At the HSE06 + SOC level, hole transport in Bi4TeS5 (C2/m) shows a thermoelectric power (TEP) at room temperature with doping of 1e+18 per cubic centimetre of 482 μV K⁻¹, a thermoelectric power (TEP) at room temperature with doping of 1e+19 per cubic centimetre of 296 μV K⁻¹, a thermoelectric power (TEP) at room temperature with doping of 1e+20 per cubic centimetre of 143 μV K⁻¹ and a thermoelectric power (TEP) at room temperature with doping of 1e+21 per cubic centimetre of 35 μV K⁻¹.

At the DFT-r2SCAN level, CaPdF5 (C2/c) shows an atomic volume of 15.4 Å³/atom.

At the optB88-vdW level, the Au(Ni)⁰ defect in Ni2AuGa (P4/mmm) (32-atom supercell, referenced to the pure elements) (remark: doubtful: it includes the strain energy of another functional's geometry) shows a formation energy of 0.85 eV.

According to DFT-r2SCAN, La4Pt5Au2 (P2/m) has an orbital-resolved DOS at E_F for La 5d (eV⁻¹ per La atom) of 0.47, an orbital-resolved DOS at E_F for La 4f (eV⁻¹ per La atom) of 0.053, an orbital-resolved DOS at E_F for Pt 5d (eV⁻¹ per Pt atom) of 0.22 and an orbital-resolved DOS at E_F for Au 5d (eV⁻¹ per Au atom) of 0.058.

At the r²SCAN+rVV10 with HSE06 band edges level, Ag (111)/BaWO4 (101) shows an electron barrier height of 2.91 eV.

According to DFT-r2SCAN, ScHfB4 (P6/mmm) has a formation energy from the elements of -1.00 eV per atom.

At the MS-B86bl level, the Co(Hg) defect in cinnabar-type mercuric oxide (on 1 of 12 sublattice sites) (remark: doubtful: it includes the strain energy of another functional's geometry) shows a substitutional energy of -0.74 eV.

At the DFT-HSE06 level, AgCd2GaO4 (I-4) shows a theoretical bandgap of 1.13 eV.

According to RS-DDH, Ba2SrPbSe4 (P2/m) has a theoretical maximum bandgap in the neighbourhood of the Fermi energy of 3.072 eV and a theoretical highest occupied to lowest unoccupied eigenvalue gap of 3.072 eV.

At the DFT-HSE06 level, Zr4AuCu (I422) (remark: doubtful: it includes the strain energy of another functional's geometry) shows a formation energy from the elements of -0.20 eV per atom.

According to r²SCAN + SOC, Ba3SiO (Pnma) (remark: The undoped crystal's own electrons and holes change the coefficient by 10 μV/K or more up to 10¹⁹ per cm³ at 600 K and up to 10²⁰ at 900 K, and the second set's often at heavier doping and lower temperature too. Those values, of which some even have their sign reversed, hang on the gap, and on giving electrons and holes the same relaxation time. r2SCAN usually makes a gap too narrow. HSE06 gives these bands a gap of 0.60 eV) has a ratio of electrical conductivity to relaxation time at room temperature without doping of 0.00060 ×10¹⁸ per Ω m s, a ratio of electrical conductivity to relaxation time at 600 K without doping of 0.10 ×10¹⁸ per Ω m s and a ratio of electrical conductivity to relaxation time at 900 K without doping of 0.77 ×10¹⁸ per Ω m s.

At the DFT-r2SCAN level, SrMg4AgIn2 (R-3m) shows a V_zz(Sr) of -1.03 ×10²¹ V/m², a strontium electric field gradient (EFG) asymmetry parameter of 0.00, a modulus of the strontium nuclear quadrupole coupling e²Qq/h of 7.56 MHz, a highest-frequency Sr NQR line of 1.26 MHz, a V_zz(Ag) of 3.96 ×10²¹ V/m² and a silver electric field gradient (EFG) asymmetry parameter of 0.00.

According to DFT-HSE06, Hg3ZrSe2Cl6 (P2_1/c) has a theoretical minimum vertical gap between the valence and conduction bands of 4.03 eV, a theoretical E_g^SOC of 3.80 eV and a theoretical lowest direct bandgap including spin-orbit interaction of 4.03 eV.

At the DFT-r2SCAN level, CsPd2F5 (Imma) (at 300 K) shows a cutoff frequency for 50% of the phonon heat transport of 36 cm-1 and a cutoff frequency for 90% of the phonon heat transport of 259 cm-1.

According to the study of adsorption in HSE06 (starting from r²SCAN's structures), the Ni3Sb2Te2 (20-1) surface (Cm) (remark: on one of two sides that nearly tie) has an OH adsorption energy (HSE06) of 0.51 eV, an E_ads(Cl) from HSE06 of -0.49 eV and a HSE06 adsorption energy of Cl relative to that of OH of -1.006 eV.

At the DFT-r2SCAN level, SrNi2P (R-3m) shows a 3d-projected electron count per Ni site in the occupied bands of 9.0, a Ni 3d-band center vs. E_F (occupied states) of -2.11 eV, a 3p-projected electron count per P site in the occupied bands of 4.2 and a P 3p-band center vs. E_F (occupied states) of -4.73 eV.

According to DFT-r2SCAN, Pd8Ga2Al (Immm) has an interband part of Im ε(ω) at a photon energy of 0.5 eV of 79, an interband part of Im ε(ω) at a photon energy of 0.75 eV of 51, an interband part of Im ε(ω) at a photon energy of 1 eV of 32, an interband part of Im ε(ω) at a photon energy of 1.25 eV of 27, an interband part of Im ε(ω) at a photon energy of 1.5 eV of 25 and an interband part of Im ε(ω) at a photon energy of 2 eV of 21.

At the DFT-PBEsol level, In2SeS (R3m) shows a lowest optical phonon frequency at Γ (imaginary shown as negative) of 56.62 cm-1.

According to r²SCAN+rVV10, CeYTe3 (Cmcm) has a max. atomic-sphere spin moment m_s of 1.03 Bohr magnetons.

According to DFT-r2SCAN, NbMoCu2Al4 (C2) has a theoretical bandgap of 0.00 eV.

According to DFT-r2SCAN, K2IrBr2F4 (C2/m) has a m_e* (DOS) of 14 mₑ, a conduction band effective density of states N_c at room temperature of 1.4e+21 cm⁻³, a splitting between the lowest CB and the next like-spin CB of 1.94 eV, an absolute energy difference between the majority- and minority-spin conduction band edges of 1.59 eV, a hole effective mass m_h* of 3.5 mₑ and a hole density-of-states effective mass of 2.5 mₑ.

According to DFT-r2SCAN, SrGa2Ge2O8 (P2_1/c) has a m_e* of 0.42 mₑ.

At the DFT-r2SCAN level, HfTiInN (P-3m1) shows a bulk modulus K of 151 GPa.

According to r²SCAN with the coupling to phonons, ScNbB3 (Cmcm) has a linear specific heat coefficient γ_el (r2SCAN, incl. any SOC correction) of 4.67 mJ/(mol K²).

According to PET-OMAD-S (machine-learned potential), Sc8AsP3Te4 (R-3m) has a formation energy from the elements of -1.45 eV per atom.

According to r²SCAN+rVV10 shifted to the HSE06 gap, HgAs (R-3m) has a theoretical absorption onset energy minus bandgap of 0.64 eV, a photon energy hν at the 10 per micron onset of direct absorption of 1.50 eV, an α at 589 nm (direct transitions only) of 40 per μm and a limiting efficiency of a 0.5-micrometre-thick solar cell based on the direct absorption spectrum of 2.7 %.

At the PET-OMat-S (machine-learned potential) level, Zr2Ni2Au (P4/mbm) shows a lowest optical phonon frequency at Γ (imaginary shown as negative) of 70.06 cm-1.

According to DFT-r2SCAN, Er3Pd20P6 (Fm-3m) has a bare plasma frequency ω_pl of 2.82 eV, a √⟨v_F²⟩ of 3.36 ×10⁵ m/s and a ρ_0 × λ of 22.0 ×10⁻¹⁶ Ω m².

According to DFT-r2SCAN, Mg8PdBi2 (C2/m) has an unscreened plasma energy of the conduction electrons of 3.81 eV, a lowest of the three principal unscreened plasma energies of 2.78 eV, a ħω of the lowest plasmon of 11.95 eV, a plasmonic quality factor −ε_1/ε_2 at 633 nm of 0.03, a solar energy absorption of an opaque layer of 39 % and a VLT (10 nm film) of 20 %.

At the DFT-r2SCAN level, the Hf3TaRu4 (118) surface (P4/mmm) shows a work function φ of 3.67 eV.

At the DFT-HSE06 level, Cs2UIBr5 (I4mm) shows a theoretical bandgap of 2.93 eV.

At the r²SCAN+U level, Ac3Cu2RuO9 (C2/m) shows a formation energy from the elements of -2.41 eV per atom.